Calculated properties

| Compound | Symmetry | System | experiment | Functional | Remark | Result |
|---|---|---|---|---|---|---|
| Sc7Ga3N2 (scandium gallium nitride) | Cmmm | (010) facet, Sc-terminated, with Ga beneath | - | r²SCAN | - | Sc surface-atom displacement along the outward normal, referenced to the slab center -0.01 Å |
| Ca6Pt2Ag intermetallic | Immm | - | - | r²SCAN | - | electron occupation of the 5d subshell per platinum atom 9.5; occupied Pt 5d band center relative to the Fermi level -3.13 eV; electron occupation of the 4d subshell per silver atom 9.9; occupied Ag 4d band center relative to the Fermi level -4.79 eV |
| Zn3InAlSe6 (zinc indium aluminum selenide) | R3 | - | - | r2SCAN and r2SCAN+rVV10 | - | largest electro-optic tensor element rij 3.03 pm/V; maximum electro-optic figure of merit n³r 48.5 pm/V; maximum electro-optic figure of merit n³r/ε (ε along the field) 4.86 pm/V |
| Rb2AgU3Se8 | Cm | - | - | r2SCAN+rVV10 | - | density of states at the Fermi level with spin-orbit coupling 0.16 per eV per atom |
| Ra3Mn2O8 (radium manganese oxide) | R-3m | - | - | HSE | - | max. abs. magnetic moment per Mn atom (within atomic spheres) 1.55 μB |
| CrC | Fm-3m | -1.6% biaxial strain in the (110) plane | - | WC | - | magnetization M 0.61 Bohr magnetons per atom |
| SrMg2 Laves phase | - | - | - | r²SCAN | - | intraband plasma frequency 3.55 eV; root-mean-square Fermi velocity 4.95 ×10⁵ m/s; ρ0λ product 20.9 ×10⁻¹⁶ Ω m²; lowest Drude plasma frequency 3.45 eV; maximum plasma frequency 3.59 eV; product of resistivity and electron mean free path along the most favourable axis 20.5 ×10⁻¹⁶ Ω m² |
| Ga8P7Sb | I-42m | +0.8% biaxial strain in the (001) plane | - | r²SCAN | - | cell volume per atom 21.4 Å³ per atom |
| Nb2S3 (niobium sulfide) | P21/m | - | Nb2S3 (phase not stated): density = 5.9 g/cm³ (pycnometry) | r²SCAN | - | crystallographic density Dx 5.14 g/cc |
| Y2RhPt3Si4 (yttrium rhodium platinum silicide) | P-4m2 | - | - | r²SCAN | - | C11 250 GPa; C12 109 GPa; C13 148 GPa; C33 244 GPa; C44 77.9 GPa; C66 63.3 GPa |
| La2Y2O4TeSe | Amm2 | -2% biaxial strain in the (001) plane | - | MACE-MPA-0+D3(BJ) (machine-learned potential) | - | strain-induced change in total energy 9.994 meV atom⁻¹; average in-plane stress (tensile positive) -4.260 GPa |
| KI | Fm-3m | - | pressure slope of the gap = 171 meV/GPa (NaCl structure, from shift of lowest exciton absorption peak, up to 3 kbar, UV absorption under pressure), bulk modulus = 11.7 GPa | r2SCAN+rVV10 | - | bandgap pressure coefficient αP 193 meV/GPa; calculated hydrostatic deformation potential of the gap (dE_g/dlnV) -2.71 eV; calculated direct-gap volume deformation potential aV -2.71 eV; K 14.0 GPa |
| Ca2MnAsO6 | P21/m | - | - | r2SCAN+U | - | main component Vzz of the EFG tensor at Mn 1.36 ×10²¹ V/m²; EFG asymmetry (Mn) 0.96; Mn quadrupolar coupling magnitude 10.8 MHz; highest nuclear quadrupole resonance frequency of manganese 2.88 MHz; main component Vzz of the EFG tensor at As -10.8 ×10²¹ V/m²; EFG asymmetry (As) 0.95 |
| NaSnN (sodium tin nitride) | R3m | (10-11) facet | - | r2SCAN+rVV10 | may be polar | specific surface energy 1.04 J/m^2 |
| Ca6NiN5 (calcium nickel nitride) | P63/mcm | - | - | r²SCAN | - | conduction-band density-of-states effective mass 5.6 m₀; effective density of states at the conduction band edge at 300 K 3.3e+20 cm^-3; spacing of the two lowest conduction bands in the spin channel of the CBM 0.00 eV; hole effective mass 4.9 m₀; density of states effective mass of holes 4.0 m₀; valence-band effective DOS at 300 K 2e+20 cm^-3 |
| Pt9AuSn2 intermetallic | P4/mmm | - | - | PET-OMat-S (machine-learned potential) | without LO-TO splitting | highest-frequency Γ mode without LO–TO splitting 168 cm-1 |